Computed values

We ran r2SCAN on zirconium nitride fluoride (F-43m, #216) and found that its unit cell volume is 139.0 Å³ and its number of atoms in the cell is 12.
When MnCoB2 (Pmc2_1, #26) is calculated with LDA, the unit-cell volume (Z = 2) is 60.60 Å³.